First-principles data

formula; space group; theory; result
BaSrTi2O6 (BST 50/50); P4/mmm; DFT (PBE); "unit cell volume 126.2 Å³; number of atoms in the cell 10"
MoNiCu; P3m1; DFT (PBE); "unit cell volume 39.53 Å³; number of atoms in the cell 3; volume per atom 13.18 Å³"